We ran r2SCAN with HSE06 band edges on substitutional germanium on the phosphorus site in LaAs2P3 (#11) (Wyckoff 4f, x = 0.38, y = 0.59, z = 0.02, most favourable chemical potentials for this defect) and found that its defect formation energy at the valence band maximum (q = 0) is 0.22 eV and its defect formation energy at the valence band maximum (q = -1) is 0.24 eV.
When a copper-site vacancy in C14H8Cu2N6O (#15) (Δμ from equilibrium with the host's decomposition products) is calculated with r2SCAN+rVV10 with HSE06 band edges (remark: further charges may be stable), the defect formation energy at the valence band maximum (q = -1) is 3.41 eV.
We ran r2SCAN with HSE06 band edges on a silicon-site vacancy in wurtz-stannite Ag2CdSiS4 (at the chemical potential limit most favorable to the defect) (remark: further charges may be stable) and found that its defect formation energy at the valence band maximum (q = -4) is 8.14 eV.
When a native oxygen interstitial in kappa-aluminum(III) oxide (at the chemical potential limit most favorable to the defect) is calculated with r2SCAN with HSE06 band edges (remark: further charges may be stable), the defect formation energy at the valence band maximum (q = 0) is 3.80 eV, the defect formation energy at the valence band maximum (q = -1) is 7.72 eV and the defect formation energy at the valence band maximum (q = -2) is 10.69 eV.
When the chlorine interstitial in B-ditantalum pentoxide (#15) (at the chemical potential limit most favorable to the defect) is calculated with r2SCAN with HSE06 band edges (remark: further charges may be stable), the defect formation energy at the valence band maximum (q = +1) is 2.16 eV, the defect formation energy at the valence band maximum (q = 0) is 5.43 eV and the defect formation energy at the valence band maximum (q = -1) is 7.60 eV.
We ran r2SCAN with HSE06 band edges on substitutional oxygen on the fluorine site in strontium magnesium tetrafluoride (SrMgF4) (#36) (Wyck. 4a, frac. coords. 0 0.08 0.57, most defect-favoring growth limit) (remark: further charges may be stable) and found that its defect formation energy at the valence band maximum (q = +2) is -1.41 eV, its defect formation energy at the valence band maximum (q = 0) is 1.68 eV and its defect formation energy at the valence band maximum (q = -1) is 6.08 eV.
We ran r2SCAN with HSE06 band edges on a native oxygen interstitial in K5Na3Mo4O16 (#1) (at the chemical potential limit most favorable to the defect) and found that its defect formation energy at the valence band maximum (q = +1) is 0.66 eV, its defect formation energy at the valence band maximum (q = 0) is 1.94 eV, its defect formation energy at the valence band maximum (q = -1) is 5.39 eV and its defect formation energy at the valence band maximum (q = -2) is 9.25 eV.
When a native bismuth interstitial in BiInS3 (#11) (at the chemical potential limit most favorable to the defect) is calculated with r2SCAN+rVV10 with HSE06 band edges (remark: further charges may be stable), the defect formation energy at the valence band maximum (q = +3) is -2.96 eV.
When C on O's site in TeO3 (R-3c) (in equilibrium with the phases into which the crystal would decompose) is calculated with r2SCAN with HSE06 band edges (remark: further charges may be stable), the defect formation energy at the valence band maximum (q = +3) is 0.29 eV, the defect formation energy at the valence band maximum (q = +2) is 2.10 eV, the defect formation energy at the valence band maximum (q = +1) is 4.65 eV, the defect formation energy at the valence band maximum (q = 0) is 7.35 eV and the defect formation energy at the valence band maximum (q = -1) is 10.90 eV.
When substitutional tin on the indium site in LiInMo3O8 (#156) (at the chemical potential limit most favorable to the defect) is calculated with r2SCAN with HSE06 band edges (remark: further charges may be stable), the defect formation energy at the valence band maximum (q = +1) is -1.46 eV.
We ran r2SCAN with HSE06 band edges on substitutional nitrogen on the oxygen site in LiC2O2 (#12) (Wyck. 4h, x/a = 0, y/b = 0.26, z/c = 0.5, allowed chemical potentials that minimize the defect's E_f) and found that its defect formation energy at the valence band maximum (q = 0) is 2.48 eV and its defect formation energy at the valence band maximum (q = -1) is 5.13 eV.
We ran r2SCAN with HSE06 band edges on substitutional lanthanum on the zirconium site in ferroelectric orthorhombic zirconium(IV) oxide (at the chemical potential limit most favorable to the defect) and found that its defect formation energy at the valence band maximum (q = 0) is 2.65 eV and its defect formation energy at the valence band maximum (q = -1) is 3.52 eV.